First-principles data

Compound & Space group & Case & Theory & Remark & Result \\
\hline
a-Sn$_{0.15}$Ge$_{0.22}$Sb$_{0.27}$Te$_{0.36}$ & - & - & r²SCAN+rVV10 & a learned potential made the glass; this method failed its lab check; its conductivities tend to be low & harmonic (Allen-Feldman) thermal conductivity at 100 K 0.161 W m-1 K-1; harmonic (Allen-Feldman) thermal conductivity at 150 K 0.167 W m-1 K-1; harmonic (Allen-Feldman) thermal conductivity at 200 K 0.169 W m-1 K-1; harmonic (Allen-Feldman) thermal conductivity at 250 K 0.171 W m-1 K-1; harmonic (Allen-Feldman) thermal conductivity at 400 K 0.172 W m-1 K-1; harmonic (Allen-Feldman) thermal conductivity at 500 K 0.172 W m-1 K-1 \\
Sr2Ir & Fm-3m & (110) surface, ending in Sr2Ir over Sr2Ir & r²SCAN & - & surface energy σ 0.70 J m⁻² \\
Pb2(C2O4)Cl2 & C2/m & - & r²SCAN & - & electron DOS mass m$_{de}$ 6.4 mₑ; effective conduction band density of states (300 K) 4.1e+20 per cm³; energy of the next conduction band above the lowest one 1.29 eV; effective mass of a hole (m*$_h$) 2.5 mₑ; hole DOS effective mass 6.6 mₑ; effective density of states for holes at T = 300 K 4.2e+20 per cm³ \\
Co$_2$PdPt$_8$ & C2/m & - & r²SCAN & - & principal EFG component V$_{zz}$ at the Co site -4.00 ×10²¹ V/m²; EFG asymmetry (Co) 0.06; Co quadrupolar coupling magnitude 40.7 MHz; position of the highest-frequency peak in the cobalt NQR spectrum 8.71 MHz; principal EFG component V$_{zz}$ at the Pd site 1.30 ×10²¹ V/m² \\
Er$_2$Co(SO$_4$)$_2$(TeO$_3$)$_2$ & P$\bar{1}$ & - & r²SCAN+U & without LO-TO splitting & highest-frequency Γ mode without LO–TO splitting 1160 cm⁻¹ \\
ZnCr2GeO6 & R3 & - & r²SCAN+U & - & per-atom electron population of the occupied Ge(4p) states 0.9; occupied Ge 4p band center relative to the valence band maximum -5.43 eV; per-atom electron population of the occupied O(2p) states 5.1; occupied O 2p band center relative to the valence band maximum -3.65 eV \\
AgCuCdSiS$_4$ & I$\bar{4}$ & - & r²SCAN & signs depend on the cell's orientation & r$_{41}$ -1.55 pm/V; r$_{63}$ -1.36 pm/V; r$_{13}$ -0.72 pm/V; r$_{51}$ -0.50 pm/V \\
SrMoO4 & Cmcm & - & r²SCAN & - & vibrational free energy at 50 K 65 meV/atom; vibrational free energy at 100 K 62 meV/atom; vibrational free energy at 200 K 49 meV/atom; vibrational free energy at 298 K 28 meV/atom; vibrational free energy at 600 K -74 meV/atom; vibrational free energy at 1000 K -263 meV/atom \\
HfPb & Cmcm & - & N12 & - & wavenumber of the lowest-lying optical phonon at the Brillouin zone centre (negative if imaginary) 13.43 cm⁻¹ \\
Ga4Al2BP7 & R3m & - & PET-OMAD-S (machine-learned potential) & without LO-TO splitting & highest-frequency Γ mode without LO–TO splitting 709 cm⁻¹ \\
Mn2AuGe2 & Pmma & - & r²SCAN & - & formation energy from the elements -0.07 eV/atom \\
trigonal KNaTeO3·3H2O & P31c & calculated at 300 K & r²SCAN & - & single-grain lattice thermal conductivity κ$_l$ (a axis, 100 nm grain) 1.3 W m-1 K-1; grain-interior phonon thermal conductivity parallel to b at 100 nm grain size 1.3 W m-1 K-1; c-axis lattice thermal conductivity of a single 100 nm grain 1.2 W m-1 K-1 \\
Ga$_3$AlP$_2$As$_2$ & R3m & - & GGA-PBEsol & - & mean atomic volume 21.4 Å³ per atom \\
Rh$_2$CuAl$_8$ & C2/m & (010) surface plane, 13.6 Å slab & LDA & - & density of electronic states g(E) within roughly 0.2 eV on either side of the Fermi level 0.294 states/eV per atom \\
Mg$_2$Pt$_4$Ga$_3$ & Cmce & - & r²SCAN & - & ρλ product along the least favorable axis 23.5 ×10⁻¹⁶ Ω m² \\
columbite-type manganese(II) tantalate & - & T/K = 300 & r²SCAN+U & - & κ$_L$ 5.5 W m-1 K-1; κ$_L$ (isotopically pure) 5.5 W m-1 K-1; lattice thermal conductivity at a crystallite size of 100 nm 3.8 W m-1 K-1; lattice contribution to the thermal diffusivity 2.1 mm²/s; isochoric volumetric heat capacity 2.65 MJ/(m³ K); heat-capacity-weighted relative anharmonic linewidth (% of phonon frequency) 1.6 \\